Computed values

## HgCd₂MgTe₄ (P2/m, monoclinic)
PET-OMat-S (machine-learned potential) results
enthalpy of formation: -0.33 eV atom⁻¹

## Cu₄BaAs₂ (Cmmm, orthorhombic)
PBEsol results
enthalpy of formation: -0.37 eV atom⁻¹